DFT results

r2SCAN+rVV10 predicts that C<sub>19</sub>H<sub>12</sub>INO (space group P2<sub>1</sub>) has a nearest neighbours (C–H) of 1.08 Å, a nearest neighbours (O–N) of 1.29 Å, a nearest neighbours (C–N) of 1.35 Å, a nearest neighbours (C–C) of 1.36 Å and a nearest neighbours (C–I) of 2.10 Å.
r2SCAN+U predicts that Ca3MgMnO6 (space group R-3c) has a nearest neighbours (Mn–O) of 1.91 Å, a nearest neighbours (Mg–O) of 2.12 Å and a nearest neighbours (Ca–O) of 2.34 Å.
DFT (r2SCAN) gives the lanthanum aluminum germanide La<sub>6</sub>AlGe<sub>2</sub> (space group Immm) a nearest neighbours (Ge–Ge) of 2.49 Å, a nearest neighbours (La–Ge) of 3.08 Å and a nearest neighbours (La–Al) of 3.28 Å.
r2SCAN+rVV10 predicts that Pr<sub>2</sub>GeI<sub>2</sub> (space group P-3m1) has a nearest neighbours (Pr–Ge) of 3.02 Å and a nearest neighbours (Pr–I) of 3.26 Å.
r2SCAN+rVV10 predicts that C<sub>12</sub>H<sub>11</sub>N<sub>3</sub>O<sub>7</sub> (space group P-1) has a nearest neighbours (H–O) of 1.07 Å, a nearest neighbours (C–H) of 1.08 Å, a nearest neighbours (O–N) of 1.23 Å, a nearest neighbours (C–O) of 1.31 Å and a nearest neighbours (C–C) of 1.37 Å.
DFT (r2SCAN) predicts that ScMg<sub>2</sub>Zr<sub>4</sub> intermetallic (space group Cmmm) has a nearest neighbours (Mg–Mg) of 3.10 Å, a nearest neighbours (Sc–Sc) of 3.10 Å and a nearest neighbours (Zr–Zr) of 3.10 Å.
r2SCAN+U gives Y<sub>2</sub>CuGe<sub>2</sub>O<sub>8</sub> (space group Cm) a nearest neighbours (Ge–O) of 1.75 Å, a nearest neighbours (Cu–O) of 1.88 Å and a nearest neighbours (Y–O) of 2.23 Å.
DFT (r2SCAN) gives the lanthanum aluminum rhodium oxide La<sub>3</sub>Al<sub>2</sub>RhO<sub>9</sub> (space group P-3m1) a nearest neighbours (Al–O) of 1.88 Å, a nearest neighbours (Rh–O) of 2.00 Å and a nearest neighbours (La–O) of 2.70 Å.
DFT (r2SCAN) predicts that the yttrium iridium sulfide Y<sub>5</sub>IrS<sub>4</sub> (space group I4/mmm) has a nearest neighbours (Y–Ir) of 2.72 Å and a nearest neighbours (Y–S) of 2.78 Å.
r2SCAN+rVV10 gives the iron ruthenium sulfide FeRuS<sub>2</sub> (space group P-4m2) a nearest neighbours (Fe–S) of 2.27 Å and a nearest neighbours (Ru–S) of 2.27 Å.
DFT (r2SCAN) gives Y<sub>5</sub>Cu<sub>4</sub>Ga intermetallic (space group P4/mmm) a nearest neighbours (Y–Cu) of 2.99 Å and a nearest neighbours (Y–Ga) of 3.07 Å.
DFT (r2SCAN) gives AgGaAl<sub>4</sub> intermetallic (space group P2/c) a nearest neighbours (Ga–Al) of 2.77 Å, a nearest neighbours (Al–Al) of 2.78 Å and a nearest neighbours (Ag–Al) of 2.79 Å.
DFT (r2SCAN) predicts that Ba<sub>2</sub>Zn<sub>3</sub>As<sub>2</sub>O<sub>2</sub> (space group I4/mmm) has a nearest neighbours (Zn–O) of 2.08 Å, a nearest neighbours (Zn–As) of 2.56 Å and a nearest neighbours (Ba–O) of 2.73 Å.
DFT (r2SCAN) predicts that the titanium molybdenum carbide Ti<sub>2</sub>Mo<sub>2</sub>C<sub>3</sub> (space group C2/m) has a nearest neighbours (Mo–C) of 2.09 Å and a nearest neighbours (Ti–C) of 2.10 Å.
r2SCAN+U+rVV10 gives CsMoH<sub>2</sub>Cl<sub>8</sub> (space group P-1) a nearest neighbours (H–Cl) of 1.31 Å, a nearest neighbours (Mo–Cl) of 2.32 Å and a nearest neighbours (Cs–Cl) of 3.57 Å.
DFT (r2SCAN) gives TiPdAg intermetallic (space group P4/nmm) a nearest neighbours (Ti–Pd) of 2.62 Å and a nearest neighbours (Ag–Ag) of 2.81 Å.
DFT (r2SCAN) predicts that Sc<sub>4</sub>Pt<sub>3</sub>Al<sub>16</sub> intermetallic (space group P4/mmm) has a nearest neighbours (Pt–Al) of 2.44 Å, a nearest neighbours (Al–Al) of 2.58 Å and a nearest neighbours (Sc–Al) of 2.93 Å.
r2SCAN+rVV10 gives CdTeAt (space group C2/m) a nearest neighbours (Te–Te) of 2.81 Å, a nearest neighbours (Cd–Te) of 2.83 Å and a nearest neighbours (Cd–At) of 2.92 Å.
DFT (r2SCAN) predicts that Ta6Cr5Ru (space group Immm) has a nearest neighbours (Ta–Cr) of 2.65 Å and a nearest neighbours (Ta–Ru) of 2.71 Å.
DFT (r2SCAN) gives Rb2InAt6O18 (space group R-3) a nearest neighbours (At–O) of 1.92 Å, a nearest neighbours (In–O) of 2.13 Å and a nearest neighbours (Rb–O) of 2.86 Å.
r2SCAN+rVV10 predicts that the cesium rubidium bromide CsRb<sub>2</sub>Br<sub>3</sub> (space group Immm) has a nearest neighbours (Rb–Br) of 3.41 Å and a nearest neighbours (Cs–Br) of 3.50 Å.
DFT (r2SCAN) gives Sr<sub>5</sub>Ga<sub>2</sub> intermetallic (space group C2/c) a nearest neighbours (Sr–Ga) of 3.25 Å.
DFT (r2SCAN) gives BaY3Ru (space group Pmma) a nearest neighbours (Y–Ru) of 2.71 Å and a nearest neighbours (Ba–Y) of 3.89 Å.
DFT (r2SCAN) predicts that Ba7Al13 (space group P-3m1) has a nearest neighbours (Al–Al) of 2.70 Å and a nearest neighbours (Ba–Al) of 3.49 Å.